DFT results

formula, functional, unit cell volume [Å³], number of formula units Z
orthorhombic perovskite NdScO₃, LAK, 265.6, 4